Simulation summary

MoN₃NbZr in P3̄m1 by MS-PBEl => cell volume V 130.3 Å³, number of formula units Z 2
C₃Cr₄Nb₂Si₃ in C2/c by r2SCAN meta-GGA => cell volume V 541.0 Å³, number of formula units Z 4
N₂ScY in C2/m by GGA-PBEsol => cell volume V (16 atoms) 204.5 Å³
WO2Cl2 in Pmc21 by r2SCAN+U+rVV10 => cell volume V 412.4 Å³, number of atoms in the cell 20
Al₈Ta₃Y in R3m by MACE-MPA-0 (machine-learned potential) => cell volume V (hexagonal axes) 602.6 Å³, number of atoms in the cell 36, volume per atom 16.74 Å³
SSeZr in P2/m by r2SCAN+rVV10 => cell volume V 145.9 Å³, number of atoms in the cell 6
CaIn in Pm3̄m by GGA-PBEsol => cell volume V (2 atoms) 54.73 Å³
YAl2Ga2 in I4/mmm by r2SCAN meta-GGA (remark: doubtful: it relaxed to a cell whose proportions differ from the given one's by over 8%) => cell volume V 199.2 Å³, number of formula units Z 2, volume per atom 19.92 Å³
ZnSb2Te in R3m by rev-vdW-DF2 => cell volume V (hexagonal axes, 12 atoms) 376.0 Å³
Na2BaMnI6 in R3 by r2SCAN+U+rVV10 => cell volume V (hexagonal axes) 1174 Å³, number of formula units Z 3
rubidium manganese bromide in P6₃/mmc by r2SCAN+U => cell volume V (Z = 2) 321.3 Å³
CoNi₆Pt₅ in Immm by r2SCAN meta-GGA => cell volume V 306.2 Å³, number of formula units Z 2
Al₂As₂GaP in I4̄m2 by PBE+D3(BJ) => cell volume V (12 atoms) 264.5 Å³
Ni₂PdTi in P4/mmm by r2SCAN meta-GGA => cell volume V (4 atoms) 50.38 Å³, volume per atom 12.60 Å³
hcp zirconium by optB88-vdW => cell volume V (2 atoms) 46.83 Å³, volume per atom 23.42 Å³
Pb₂SeSn₂Te₃ in R3̄m by r2SCAN+rVV10 => cell volume V (hexagonal axes, 24 atoms) 757.9 Å³